Calculated properties

Calculations on V3SiGe5 in C2 with PET-OMat-S (machine-learned potential) yield a volume of the unit cell (Z = 2) of 260.8 Å³.
Calculations on tetragonal BaTiO3 in P4mm with DFT-LDA yield a volume of the unit cell (Z = 1) of 61.30 Å³ and a volume per atom of 12.26 Å³.
With DFT (PBE), we obtain for W6C5 in C2/m a volume of the unit cell of 244.7 Å³, a number of formula units Z of 2 and a volume per atom of 11.12 Å³.
Calculations on Li3SbSe2S2 in Fmm2 with DFT (PBEsol) yield a volume of the unit cell of 733.6 Å³ and a number of atoms in the cell of 32.
Calculations on Hf27Zr26NbN54 in P-1 with r2SCAN meta-GGA yield a volume of the unit cell of 1275 Å³, a number of atoms in the cell of 108 and a volume per atom of 11.81 Å³.
With DFT (PBEsol), we obtain for CsRbCa2H6 in Fm-3m a volume of the unit cell of 731.4 Å³ and a number of formula units Z of 4.
Calculations on Ba23AgW7TcO48 in I4mm with r²SCANh yield a volume of the unit cell of 2699 Å³ and a number of formula units Z of 2.
Calculations on WS2 (tungsten(IV) sulfide) in P6_3/mmc with DFT-LDA yield a volume of the unit cell of 102.6 Å³ and a number of formula units Z of 2.
Calculations on Mo2ZnC in R-3m with TM yield a volume of the unit cell (hexagonal axes) of 157.6 Å³, a number of atoms in the cell of 12 and a volume per atom of 13.13 Å³.
With DFT (PBEsol), we obtain for CoAuInSb in Pmn2_1 a volume of the unit cell (8 atoms) of 154.4 Å³ and a volume per atom of 19.30 Å³.
With PBE+D3, we obtain for bismuthinite (Bi2S3) in Pnma a volume of the unit cell of 486.0 Å³ and a number of atoms in the cell of 20.
Calculations on Na4SI2 in P-3m1 with HSEsol yield a volume of the unit cell of 230.7 Å³, a number of formula units Z of 1 and a volume per atom of 32.95 Å³.
Calculations on BaCuSeF in P4/nmm with r²SCANh yield a volume of the unit cell (8 atoms) of 163.4 Å³ and a volume per atom of 20.43 Å³.
With PET-OMat-S (machine-learned potential), we obtain for Hf8AlGaGe2B4 in Imm2 a volume of the unit cell of 559.1 Å³, a number of formula units Z of 2 and a volume per atom of 17.47 Å³.
Calculations on MgGeSi2P4 in I-4 with DFT (PBE) yield a volume of the unit cell (Z = 2) of 336.4 Å³ and a volume per atom of 21.03 Å³.
With DFT (PBE), we obtain for Ni12Al4C in P4/mmm a volume of the unit cell (Z = 1) of 188.7 Å³.